Computed values

1T-hafnium(IV) selenide, uniaxial strain ε = +1.6% along [1-100]
functional: LDA
lowest optical phonon frequency at Γ (imaginary shown as negative): 99.28 1/cm

HoRbO2 (space group R-3m, rhombohedral)
functional: r2SCAN
ρ_calc: 6.98 g/cc
decomposition energy (negative if stable): -110 meV per atom

PdSrAs2O6 (space group R3m, rhombohedral)
functional: DD-PBE0
theoretical minimum direct energy gap: 2.459 eV

Bi6TeO12 (space group R-3)
functional: r2SCAN
energy cost of the most favourable interchange of two atoms of different species: 1.61 eV

Mn3FePd4 (space group Cmmm)
functional: r2SCAN
E_form: -0.39 eV per atom

Pb2OI2 (space group C2/m, monoclinic)
functional: r2SCAN+rVV10
number of electrons in occupied 5p states per I atom: 5.3
occupied I 5p band center relative to the valence band maximum: -1.57 eV

FrUSbO6 (space group Imma)
functional: r2SCAN shifted to the HSE06 gap
direct absorption onset at α = 1 μm⁻¹: 4.06 eV
theoretical offset of the absorption onset above the band gap: 0.76 eV
direct absorption onset at α = 10 μm⁻¹: 4.26 eV
direct-transition absorption coefficient α(589 nm): 0.00 per μm
ideal PCE at 0.5 μm absorber thickness (direct transitions only): 0.1 %

YSc2Al9 (space group P4/mmm)
functional: r2SCAN
E_form: -0.46 eV per atom

CuLi3Cl4 (space group R3m, rhombohedral)
functional: DD-r2SCANH
theoretical minimum direct energy gap: 5.436 eV

Np2SrNa2O7 (space group I4/mmm, tetragonal)
functional: r2SCAN shifted to the HSE06 gap
refractive index at 589 nm (E ⊥ c): 2.07
refractive index at 589 nm for light polarized along c: 2.03

Cd4SSeTe2 (space group R3m, rhombohedral), (0001)-plane biaxial strain: +0.5%
functional: DSH+SOC
theoretical minimum direct energy gap: 0.927 eV

SrGeO3 (space group Pm-3m)
functional: r2SCAN
highest AO figure of merit for longitudinal acoustic waves: 6.47 10⁻¹⁵ s³/kg
largest Brillouin scattering figure of merit n⁷p²/ρv: 340.8 10⁻⁹ m² s/kg
pressure dependence of the mean index of refraction d⟨n⟩/dP: -7.29 10⁻³ per GPa
largest stress-optical coefficient: 4.08 per TPa

RuRhAcO6 (space group P312, trigonal)
functional: r2SCAN
ρ × λ (worst axis): 349 ×10⁻¹⁶ Ω m²
current spin polarization: 100 %

α-calcium chromite
functional: r2SCAN+U
vibrational free energy F_vib at T = 50 K: 73 meV per atom
vibrational free energy F_vib at T = 100 K: 72 meV per atom
vibrational free energy F_vib at T = 200 K: 67 meV per atom
vibrational free energy F_vib at T = 298 K: 55 meV per atom
vibrational free energy F_vib at T = 600 K: -18 meV per atom
vibrational free energy F_vib at T = 1000 K: -169 meV per atom

IrSnBiO6 (space group P-31c, trigonal)
functional: r2SCAN
inverse volume compressibility: 126 GPa

WIn2O4 (01-11) surface (space group P-3m1, trigonal)
functional: r2SCAN
surface ionisation energy: 5.53 eV